r2SCAN+rVV10 run on fluorite-type CoSi2 in Fm-3m finished: volume of the conventional unit cell = 149.4 Å³, number of formula units Z = 4
r2SCAN-L run on monoclinic Cd4Hg2Se4TeS in #8 finished: volume of the unit cell = 718.4 Å³, number of formula units Z = 2
r²SCAN run on cubic La12Fe6Sb in #204 finished: cell volume (Z = 2) = 1100 Å³, volume per atom = 28.95 Å³
rev-vdW-DF2 run on monoclinic Cu3Ga3Al2(NH3)2Se9 in #5 finished: volume of the unit cell = 1828 Å³, number of atoms in the cell = 100
SCAN run on TaVMoCu in F-43m finished: unit cell volume (Z = 4) = 235.7 Å³
rVV10 run on triclinic W2O2IBr3 in #1 (remark: doubtful: it relaxed to a cell whose proportions differ from the given one's by over 8%) finished: unit-cell volume (8 atoms) = 183.9 Å³
B3LYP run on fcc nickel finished: volume of the conventional unit cell (4 atoms) = 44.68 Å³, volume per atom = 11.17 Å³
r²SCAN run on monoclinic VGaSi2 in #5 finished: conventional cell volume (160 atoms) = 2301 Å³
WC run on monoclinic AgLi7O4 in #10 finished: conventional cell volume (12 atoms) = 152.2 Å³
HSE run on HfScPdAu3 in Imm2 finished: unit cell volume = 430.5 Å³, number of formula units Z = 4
PBE+D3(BJ) run on Al2NP in Amm2 finished: volume of the conventional unit cell (Z = 2) = 113.8 Å³, volume per atom = 14.22 Å³
r2SCAN+U+rVV10 run on monoclinic BiCoMn2O6 in #13 finished: volume of the unit cell (Z = 4) = 425.2 Å³
SCAN+rVV10 run on HfGa12 in Fm-3m finished: volume of the conventional unit cell (52 atoms) = 1126 Å³
r²SCAN run on monoclinic Ca3Ti4N7 in #12 finished: volume of the unit cell (Z = 2) = 332.4 Å³
AM05 run on cubic LiAl5S8 in #216 finished: unit-cell volume = 1009 Å³, number of atoms in the cell = 56, volume per atom = 18.01 Å³
PBE+D3(BJ) run on monoclinic Sb2SeTe2 in #8 finished: volume of the unit cell = 584.9 Å³, number of atoms in the cell = 20, volume per atom = 29.25 Å³
r²SCAN run on cubic ZrZn in #221 finished: unit-cell volume = 36.70 Å³, number of formula units Z = 1
MACE-MPA-0 (machine-learned potential) run on monoclinic CoPd5 in #12 finished: cell volume (12 atoms) = 178.5 Å³
r2SCAN+D3(BJ) run on CdI2-type MgI2 in P-3m1 finished: volume of the conventional unit cell (Z = 1) = 102.9 Å³
r²SCAN run on orthorhombic KTiTaO5 in #62 finished: volume of the conventional unit cell = 450.2 Å³, number of atoms in the cell = 32
MACE-MPA-0 (machine-learned potential) run on tetragonal Co3Pt2Pd2Ni in #115 finished: volume of the unit cell = 107.5 Å³, number of atoms in the cell = 8
GGA-PBEsol run on monoclinic PbGe2SeTe2 in #8 finished: volume of the unit cell (12 atoms) = 326.6 Å³, volume per atom = 27.22 Å³
PET-OMat-S+D3(BJ) (machine-learned potential) run on InGa2Al2N5 in Cm finished: volume of the unit cell (20 atoms) = 235.8 Å³, volume per atom = 11.79 Å³
r²SCAN run on tetragonal Y2Sc2Ge2N in #139 finished: unit cell volume = 279.7 Å³, number of formula units Z = 2
r²SCAN run on SrCa in P4/mmm finished: unit cell volume (2 atoms) = 99.59 Å³
r²SCAN run on B1 magnesium monosulfide finished: conventional cell volume (Z = 4) = 140.0 Å³
PBEsol+D3(BJ) run on trigonal BaBi2O6 in #162 finished: cell volume V = 156.1 Å³, number of atoms in the cell = 9, volume per atom = 17.35 Å³
r²SCAN run on hexagonal nickel sulphide finished: cell volume V = 56.28 Å³, number of formula units Z = 2
PET-MAD-S 1.6 (machine-learned potential) run on trigonal Zn6As3BrCl2 in #157 finished: volume of the unit cell (12 atoms) = 297.9 Å³
r2SCAN+rVV10 run on trigonal RaCd2As2 in #164 finished: unit cell volume = 141.7 Å³, number of atoms in the cell = 5, volume per atom = 28.34 Å³
GGA-PBE run on orthorhombic Li2VFeGa in #64 finished: conventional cell volume (Z = 8) = 644.8 Å³
r²SCAN run on orthorhombic La3CrS6 in #58 finished: conventional cell volume (40 atoms) = 906.8 Å³, volume per atom = 22.67 Å³